DFT results

* LaSb3Se6 [P2_1/m, monoclinic]: r²SCAN+rVV10 electrons per atom (filled shells, Se 4p) 4.5, band centre from the valence band top (filled shells, Se 4p) -2.54 eV
* CeSnOSe2 [P4/nmm, tetragonal]: r²SCAN+rVV10 energy above hull 0.0 meV/atom, cohesive energy 5.15 eV/atom, density 6.40 g/cm³, formation energy with spin-orbit coupling -1.943 eV/atom
* K2CeS3 [C2/m, monoclinic]: r²SCAN+rVV10 volume 27.7 Å³ per atom
* In2Ga5As7 [R3m, rhombohedral]: HSEsol calculated smallest direct gap 0.727 eV, hole mass (harmonic mean over directions) 0.162 m_e
* CoSeI [Pmmn, orthorhombic]: r²SCAN+rVV10 resistivity times mean free path along worst axis 214 ×10⁻¹⁶ Ω m², spin polarisation of current 55 %
* Y2OSe2 [Ibam, orthorhombic]: r2SCAN meta-GGA calculated least direct gap 1.55 eV
* ScIr7 [Fm-3m]: r2SCAN meta-GGA calculated band gap with spin-orbit coupling 0.00 eV
* Li2ZnGeO4 [Pmn21], holes: r²SCAN + spin-orbit coupling Seebeck coefficient at 900 K (doping 1e+18 per cm³) 897 μV/K, Seebeck coefficient at 900 K (doping 1e+19 per cm³) 698 μV/K, Seebeck coefficient at 900 K (doping 1e+20 per cm³) 500 μV/K, Seebeck coefficient at 900 K (doping 1e+21 per cm³) 303 μV/K
* BaCu2Sb2Se6 (010) [P-1, triclinic], 6.8 Å film: HSE06 hybrid DFT calculated band gap 1.20 eV
* Pt2Ag6Au [C2/m, monoclinic]: r2SCAN meta-GGA colour CIELAB (L*) 81, colour CIELAB (a*) 2, colour CIELAB (b*) 6, colour CIELAB (C*) 6
* Y3Co7Cu2 [R-3m, rhombohedral]: r2SCAN meta-GGA volume 14.8 Å³ per atom
* wurtzite AlN [P63mc], Si on Al's site next to Zr on Al's site: r2SCAN meta-GGA (remark: the host may rearrange around Si_Al–Zr_Al(-1); the host may rearrange around Si_Al–Zr_Al(-2)) transition level above valence band (-1/-2) 4.79 eV
* BaMgPdZn2 [Imm2]: r2SCAN meta-GGA unscreened plasma energy of free electrons 4.72 eV, least unscreened plasma energy over polarisations 4.19 eV, lowest plasmon 10.11 eV, plasmonic quality −ε1/ε2 at 633 nm 0.96, sunlight absorbed by an opaque piece 28 %, daylight through a 10 nm film 33 %
* ordered Hf0.5Ti0.5Si2 (100) [Pmma, orthorhombic], 9.0 Å film: r²SCAN+SOC work function 4.49 eV
* CrAu3 [I4/mmm]: r2SCAN meta-GGA formation energy -0.10 eV per atom
* V5O9 [P1, triclinic]: r²SCAN+U formation energy -2.50 eV per atom [lab value: V5O9 (P-1): formation enthalpy -3380.4 kJ/mol, or -2.5025 eV/atom (298 K)]
* K3HSe2O8 [C2/c, monoclinic]: r2SCAN meta-GGA bulk modulus 26 GPa
* NaPdPu2S4 [Cmcm, orthorhombic]: r2SCAN meta-GGA site moments (Pd) -0.32 μB, site moments (Pu) 4.56 μB
* MoNiP2 [P6_3/mmc, hexagonal], p-type conduction: r²SCAN + spin-orbit coupling (remark: The undoped crystal's own electrons and holes change the coefficient by 10 μV/K or more up to 10²¹ per cm³ at 300 K, up to 10²¹ at 600 K and up to 10²¹ at 900 K, and the second set's often at heavier doping and lower temperature too. Those values, of which some even have their sign reversed, hang on the overlap, and on giving electrons and holes the same relaxation time. r2SCAN can close a real gap. HSE06 gives these bands no gap) Seebeck coefficient at 600 K (doping 1e+21 per cm³) -1 μV/K
* Ni8Be3AlSi4 [R3], double counting: fixed, bands: r2scan, kelvin: 600: r²SCAN+DMFT at 600 K with a fixed double counting, paramagnetic paramagnet's gap by DMFT 0.0 eV, mass enhancement by DMFT 1.15, electronic heat capacity coefficient γ by DMFT, per formula unit 6.1 mJ/(mol K²), paramagnet's largest lasting local moment along one axis by DMFT 0.03 μB, largest instantaneous local moment along one axis by DMFT 0.92 μB
* Rb2Li2PaS4 [C2/m, monoclinic]: r²SCAN+rVV10 shifted to the HSE06 gap refractive index at 589 nm (at 5° from c) 2.04, refractive index at 589 nm (at 30° from b) 2.14, refractive index at 589 nm (at 33° from a) 2.14
* Heusler alloy TiRu2Ge (110), 10.6 Å film: WC density of states within about 0.2 eV of the Fermi level 0.498 states/eV per atom
* Co3Ni2 [P-3m1, trigonal]: PET-OMat-S (machine-learned potential) (remark: without LO-TO splitting) highest zone-center phonon frequency 287 cm⁻¹
* K2ThTeO6 [Fm-3m]: r2SCAN meta-GGA formation energy -2.38 eV per atom
* LiSr3OsO6 [R-3c], at 300 K: r2SCAN meta-GGA lattice thermal conductivity within one 100 nm grain (a) 2.4 W/(m K), lattice thermal conductivity within one 100 nm grain (b) 2.4 W/(m K), lattice thermal conductivity within one 100 nm grain (c) 2.7 W/(m K)
* Cu16PtSi7O24 [Pm, monoclinic]: B3LYP calculated band gap 0.69 eV
* Mn2Pt3Ni2 [Cm]: optPBE-vdW (remark: doubtful: it includes the strain energy of another functional's geometry) formation energy -0.12 eV per atom
* BaAu11In [C2/m]: r2SCAN meta-GGA field gradient Vzz (Ba) -0.81 ×10²¹ V/m², field gradient's asymmetry (Ba) 0.65, quadrupole coupling size (Ba) 4.62 MHz, highest NQR line (Ba) 2.47 MHz, field gradient Vzz (In) -9.39 ×10²¹ V/m², field gradient's asymmetry (In) 0.33
* Rb4Ce3USe8 [R-3m, rhombohedral]: r²SCAN+rVV10 shifted to the HSE06 gap calculated onset above band gap 0.03 eV, onset of direct absorption at 10 per μm 3.77 eV, direct absorption at 589 nm 2.3 per μm, efficiency of an ideal solar cell 0.5 μm thick by direct absorption 28.9 %
* V2MoO7 [P-1, triclinic]: r²SCAN+U+rVV10 calculated least direct gap 0.89 eV
* Ti3Rh2In3 (10-10) [P-62m, hexagonal], terminated by a half-occupied layer of TiIn, with In beneath: r2SCAN meta-GGA work function 4.27 eV
* Y2Co2O7 [Fd-3m, cubic]: r²SCAN+U bulk modulus 200 GPa